Simulation summary

When stannite Cu$_2$ZnGeTe$_4$ is calculated with r²SCAN+rVV10, the Cp at 300 K is 194.4 J/(mol K) and the specific heat (300 K) is 0.250 J/(g K).